Task: estimate the r2SCAN+rVV10 result for ordered Mg0.125Cd0.875Te [F-43m].
Answer: bulk modulus 42 GPa

Task: estimate the DFT (r2SCAN) result for Y3PtIn3Sn2 [P-62m].
Answer: bulk modulus 72 GPa

Task: estimate the DFT (r2SCAN) result for Ti8Pt8Ge4Si3Sb [I-4m2].
Answer: bulk modulus 167 GPa

Task: estimate the DFT (r2SCAN) result for TaNiPt [Ama2].
Answer: bulk modulus 250 GPa

Task: estimate the r2SCAN+rVV10 result for ZnHfO3 [R-3c].
Answer: bulk modulus 208 GPa

Q: What does DFT (r2SCAN) give for Sr4Cu2Al3 [C2/m]?
A: The bulk modulus is 29 GPa.

Q: What does r2SCAN+U give for BaV7O9 [P4/mmm]?
A: The bulk modulus is 166 GPa.

Q: What does DFT (r2SCAN) give for RuIr7 [Fm-3m]?
A: The bulk modulus is 373 GPa.

Q: What does DFT (LDA) give for K2TaBiO6 [Fm-3m]?
A: The bulk modulus is 160 GPa.

Q: What does DFT (r2SCAN) give for ScNbCo2Sb2 [Pmn21]?
A: The bulk modulus is 142 GPa.

Task: estimate the r2SCAN+rVV10 result for Mg(HSeO3)2·4H2O [C2/c].
Answer: bulk modulus 33 GPa

Q: What does r2SCAN+rVV10 give for CsGe8Nb32Te32 [P4/m]?
A: The bulk modulus is 25 GPa.

Q: What does DFT (r2SCAN) give for LaPd5 [P6/mmm]?
A: The bulk modulus is 140 GPa.

Q: What does r2SCAN+rVV10 give for C20H24N2O6S2 [P-1]?
A: The bulk modulus is 14 GPa.

Q: What does MACE-MPA-0 (machine-learned potential) give for Rh2PtNiAl4 [R-3m] (remark: doubtful: the cell is unstable against strain in DFT)?
A: The bulk modulus is 189 GPa.

Task: estimate the DFT (r2SCAN) result for InBO2 [P41].
Answer: bulk modulus 23 GPa

Q: What does r2SCAN+rVV10 give for KLiSi10O21 [P2/c]?
A: The bulk modulus is 44 GPa.

Task: estimate the DFT (r2SCAN) result for IrPd2Zn3 [P4/mmm].
Answer: bulk modulus 181 GPa

Task: estimate the DFT (r2SCAN) result for Rb3ScAs2 [Ibam].
Answer: bulk modulus 18 GPa

Q: What does r2SCAN+rVV10 give for MgIn2N2 [R-3m]?
A: The bulk modulus is 118 GPa.

Task: estimate the DFT (r2SCAN) result for MnFeCoSb [F-43m].
Answer: bulk modulus 184 GPa

Task: estimate the DFT (r2SCAN) result for MgHfRuIr [F-43m].
Answer: bulk modulus 187 GPa

Task: estimate the r2SCAN+rVV10 result for CaP15 [P-1].
Answer: bulk modulus 33 GPa

Q: What does DFT (r2SCAN) give for SrPd2As2P2 [Immm]?
A: The bulk modulus is 86 GPa.